Computed values

Sr₁₀Fe₅WMo₄O₃₀ [#2] by r2SCAN+U => enthalpy of formation -2.58 eV atom⁻¹
GaV₄O₁₀ [#12] by r2SCAN meta-GGA => enthalpy of formation -2.33 eV atom⁻¹
TlAsSe₂ [#14] by GGA-PBE => enthalpy of formation -0.25 eV atom⁻¹
CrSbI₆ [#5] by r2SCAN+U+rVV10 => enthalpy of formation -0.45 eV atom⁻¹
Ba₄MnTiO₈ [#65] by r2SCAN+U => enthalpy of formation -2.97 eV atom⁻¹
Mn₃Al₂Si [#65] by GGA-PBEsol => enthalpy of formation -0.30 eV atom⁻¹
Cs₂PdBr₄ [#139] by r2SCAN meta-GGA => enthalpy of formation -1.50 eV atom⁻¹
Cs2HgGeTe4 [I-42m] by r2SCAN+rVV10 => enthalpy of formation -0.66 eV atom⁻¹
Cu6SnSb [Fm-3m] by TPSS => enthalpy of formation 0.04 eV atom⁻¹
CoMn₂S₄ [#12] by r2SCAN meta-GGA => enthalpy of formation -0.75 eV atom⁻¹
SrNiCuSi [#164] by r2SCAN meta-GGA => enthalpy of formation -0.41 eV atom⁻¹
V₆MoCr [#65] by r2SCAN meta-GGA => enthalpy of formation -0.02 eV atom⁻¹
CaMnSiO4 [Pnma] by r2SCAN+U => enthalpy of formation -2.99 eV atom⁻¹
Sr2MgAu4Ge3 [P-4m2] by r2SCAN meta-GGA => enthalpy of formation -0.58 eV atom⁻¹
Hf₂Nb₂Al₃ [#191] by SCAN => enthalpy of formation -0.28 eV atom⁻¹
Na2SrSnSe4 [I-42m] by rMS-RPBEl => enthalpy of formation -1.09 eV atom⁻¹
Nb₂MoSi₂ [#127] by r2SCAN meta-GGA => enthalpy of formation -0.60 eV atom⁻¹
PrPd₂Si [#62] by r2SCAN meta-GGA => enthalpy of formation -0.92 eV atom⁻¹
La3HgO2 [C2/m] by r2SCAN meta-GGA => enthalpy of formation -2.21 eV atom⁻¹
Ti₂IrB₂ [#127] by r2SCAN meta-GGA => enthalpy of formation -1.02 eV atom⁻¹
FeCo₃Ga₂ [#123] by r2SCAN meta-GGA => enthalpy of formation -0.21 eV atom⁻¹
Ca4GeBr5 [C2/m] by r2SCAN+rVV10 => enthalpy of formation -1.86 eV atom⁻¹
cuspidine-type Nd₄Ga₂O₉ by r2SCAN meta-GGA => enthalpy of formation -3.16 eV atom⁻¹
Cu₂Ag [#227] by rMS-RPBEl => enthalpy of formation 0.07 eV atom⁻¹
Na₂CeCuCl₈ [#2] by r2SCAN+U+rVV10 => enthalpy of formation -1.75 eV atom⁻¹
InSeCl₇ [#1] by r2SCAN+rVV10 (remark: doubtful: it includes the strain energy of another functional's geometry) => enthalpy of formation -0.87 eV atom⁻¹
Sr₂RuO₅ [#12] by r2SCAN meta-GGA => enthalpy of formation -2.18 eV atom⁻¹
Li4CdO3 [R-3m] by r2SCAN meta-GGA => enthalpy of formation -1.80 eV atom⁻¹
Cs₂MnSe₃ [#63] by r2SCAN+rVV10 => enthalpy of formation -1.09 eV atom⁻¹
BiTi₂O₆ [#2] by r2SCAN+rVV10 => enthalpy of formation -2.64 eV atom⁻¹
Ir2ZnIn [Fm-3m] by r2SCAN meta-GGA => enthalpy of formation -0.17 eV atom⁻¹
LaCu₃Ni₄O₁₂ [#204] by r2SCAN+U => enthalpy of formation -1.27 eV atom⁻¹